Simulation summary

Within GFN1-xTB (tight binding), AlB5As6 [P-62m] is found to have a volume of the unit cell of 209.8 Å³, a number of atoms in the cell of 12 and a volume per atom of 17.49 Å³.
Within GFN1-xTB (tight binding), rock salt BN is found to have a unit cell volume (Z = 4) of 43.70 Å³.
YScAlN3 [Imm2] was studied in PET-OMat-S+D3(BJ) (machine-learned potential), where its unit cell volume equals 137.4 Å³, its number of atoms in the cell equals 12 and its volume per atom equals 11.45 Å³.
rhombohedral BaO3Ti was studied in DFT-PBE, where its cell volume (hexagonal axes, 15 atoms) equals 203.1 Å³ and its volume per atom equals 13.54 Å³.